* Sc4ZrN5 in I4/m, +1% biaxial strain in the (100) plane: DFT-r2SCAN density of states N(E) averaged over approximately E_F ± 0.2 eV 0.145 states/eV per atom, strain energy E_s 3.555 meV atom⁻¹, mean in-plane stress σ_∥ (positive = tensile) 4.844 GPa
* MgMnRhPt in F-43m: TASK density of states N(E) averaged over approximately E_F ± 0.2 eV 0.283 states/eV per atom, average v_F 8.184 10⁵ m/s, spin polarization near E_F -2.93 %, maximum local spin moment 4.177 μ_B